DFT results

r²SCAN run on Ag2InBSe4 [I-4] finished: crystallographic density D_x = 5.81 g cm⁻³
r²SCAN+U run on La2AlVO6 [P21/c] finished: crystallographic density D_x = 6.50 g cm⁻³
r²SCAN run on Al2Ga3LuP6 [#156] finished: crystallographic density D_x = 3.980 g cm⁻³, mean distance to the closest neighbouring atom = 2.393 Å, cell length a = 3.908 Å, unit-cell edge length c = 19.68 Å, average nearest-neighbor distance at the 4-coordinate Lu site = 2.594 Å
GGA-PBEsol run on Cu3In2 [C2/m] (remark: doubtful) finished: crystallographic density D_x = 8.882 g cm⁻³, mean distance to the closest neighbouring atom = 2.567 Å, cell length a = 7.548 Å, unit-cell edge length c = 5.647 Å, β angle of the conventional unit cell = 120.4 deg
r²SCAN run on neodymium tritelluride [#63] finished: crystallographic density D_x = 6.76 g cm⁻³, formation energy ΔE_cp relative to the most competing phases = -19 meV atom⁻¹, electronic density of states at the Fermi level N(E_F) = 0.20 per eV per atom
r²SCAN+rVV10 run on AuLa4Cl3 [#139] finished: crystallographic density D_x = 6.73 g cm⁻³, formation energy ΔE_cp relative to the most competing phases = -19 meV atom⁻¹, atomisation energy per atom = 4.79 eV atom⁻¹, electronic density of states at the Fermi level N(E_F) = 0.50 per eV per atom
r²SCAN run on B11 AgTi finished: crystallographic density D_x = 7.66 g cm⁻³, formation energy ΔE_cp relative to the most competing phases = 24 meV atom⁻¹, atomisation energy per atom = 3.81 eV atom⁻¹, electronic density of states at the Fermi level N(E_F) = 0.56 per eV per atom
a learned potential run on amorphous La0.56Si0.44O1.106N0.409 finished: dens. = 5.036 g cm⁻³, number density = 67.175 atoms/nm³, ⟨CN_cation⟩ = 5.757
r²SCAN run on Ag3Ge2 [P-3m1] finished: crystallographic density D_x = 7.90 g cm⁻³, formation energy ΔE_cp relative to the most competing phases = 314 meV atom⁻¹, atomisation energy per atom = 2.96 eV atom⁻¹, electronic density of states at the Fermi level N(E_F) = 0.31 per eV per atom
r²SCAN run on ordered Ti3In0.5Ga0.5 [#200] finished: crystallographic density D_x = 5.71 g cm⁻³
r²SCAN run on Be2Mg3SiON4 [#156] finished: crystallographic density D_x = 3.54 g cm⁻³, formation energy ΔE_cp relative to the most competing phases = 120 meV atom⁻¹, atomisation energy per atom = 5.05 eV atom⁻¹
r²SCAN run on PtPd2Ge6 [#127], spin-unpolarized finished: crystallographic density D_x = 8.85 g cm⁻³, atomisation energy per atom = 4.31 eV atom⁻¹, electronic density of states at the Fermi level N(E_F) = 0.351 per eV per atom